Calculated properties

At the r2SCAN+rVV10 level, RuSn6Bi2 (P-62m, no. 189) shows a plasma frequency of 4.16 eV, a rms Fermi velocity of 5.98 ×10⁵ m/s, a resistivity times mean free path of 18.1 ×10⁻¹⁶ Ω m², a lowest plasma frequency of 3.71 eV, a highest plasma frequency of 4.93 eV and a resistivity times mean free path along best axis of 11.8 ×10⁻¹⁶ Ω m².
At the r²SCAN level, La8Co3Zn2 (P2/m) shows a plasma frequency of 1.80 eV, a rms Fermi velocity of 2.39 ×10⁵ m/s, a resistivity times mean free path of 38.7 ×10⁻¹⁶ Ω m², a lowest plasma frequency of 1.66 eV, a highest plasma frequency of 1.92 eV and a resistivity times mean free path along best axis of 34.4 ×10⁻¹⁶ Ω m².
At the r²SCAN level, V3C2As (P6_3/mmc, no. 194) shows a plasma frequency of 4.39 eV, a rms Fermi velocity of 3.49 ×10⁵ m/s, a resistivity times mean free path of 9.93 ×10⁻¹⁶ Ω m², a lowest plasma frequency of 4.13 eV, a highest plasma frequency of 4.52 eV and a resistivity times mean free path along best axis of 8.91 ×10⁻¹⁶ Ω m².
According to r²SCAN, CoRh2Ir8 (C2/m, no. 12) has a plasma frequency of 3.79 eV, a rms Fermi velocity of 2.82 ×10⁵ m/s, a resistivity times mean free path of 10.7 ×10⁻¹⁶ Ω m², a lowest plasma frequency of 3.60 eV, a highest plasma frequency of 3.90 eV and a resistivity times mean free path along best axis of 9.98 ×10⁻¹⁶ Ω m².
At the r²SCAN level, ScTaFe2 (P4/mmm, no. 123) shows a plasma frequency of 2.73 eV, a rms Fermi velocity of 3.62 ×10⁵ m/s, a resistivity times mean free path of 27.1 ×10⁻¹⁶ Ω m², a lowest plasma frequency of 2.62 eV, a highest plasma frequency of 2.94 eV and a resistivity times mean free path along best axis of 24.1 ×10⁻¹⁶ Ω m².
At the r²SCAN level, Cu6InGe (Pmm2, no. 25) shows a plasma frequency of 7.13 eV, a rms Fermi velocity of 9.50 ×10⁵ m/s, a resistivity times mean free path of 9.56 ×10⁻¹⁶ Ω m², a lowest plasma frequency of 6.67 eV, a highest plasma frequency of 7.91 eV and a resistivity times mean free path along best axis of 8.22 ×10⁻¹⁶ Ω m².
According to r²SCAN, CaNbVIr2 (I-4m2) has a plasma frequency of 3.11 eV, a rms Fermi velocity of 3.37 ×10⁵ m/s, a resistivity times mean free path of 18.6 ×10⁻¹⁶ Ω m², a lowest plasma frequency of 3.10 eV, a highest plasma frequency of 3.14 eV and a resistivity times mean free path along best axis of 16.1 ×10⁻¹⁶ Ω m².
At the r²SCAN level, Ca2RuPdSn4 (Amm2, no. 38) shows a plasma frequency of 3.73 eV, a rms Fermi velocity of 5.57 ×10⁵ m/s, a resistivity times mean free path of 21.4 ×10⁻¹⁶ Ω m², a lowest plasma frequency of 3.26 eV, a highest plasma frequency of 4.51 eV and a resistivity times mean free path along best axis of 14.5 ×10⁻¹⁶ Ω m².